DFT results

ScZnAlO4 (R3m), +1.2% uniaxial strain along [0001] | HSE06+BSE | binding energy of the lowest direct exciton: 0.486 eV | energy of the lowest bright exciton: 4.505 eV | refractive index at 589 nm with excitons: 2.005